Computed values

When the (102) surface of CdBeS2 (space group I-42d) is calculated with r²SCAN+rVV10, the surface ionisation energy is 6.51 eV. When InAs/In0.5625Ga0.4375As0.375Sb0.625 on GaSb(001) is calculated with HSE06 with spin–orbit coupling, the conduction band offset ΔE$_c$ (positive if lower in InAs) is 0.447 eV, the valence band offset ΔE$_v$ (positive if lower in In$_{0.5625}$Ga$_{0.4375}$As$_{0.375}$Sb$_{0.625}$) is -0.481 eV, the calculated energy gap of InAs is 0.263 eV and the calculated energy gap of In$_{0.5625}$Ga$_{0.4375}$As$_{0.375}$Sb$_{0.625}$ is 0.229 eV. When Zn$_2$AuTa (space group P4/mmm) is calculated with DFT (r2SCAN), the reflectance (λ = 450 nm) is 48 %, the reflectance (λ = 550 nm) is 52 %, the reflectance (λ = 633 nm) is 61 % and the reflectance (λ = 650 nm) is 62 %. We ran DFT (r2SCAN) on manganese (space group C2/m) and found that its density of states at the Fermi level is 0.65 per eV per atom.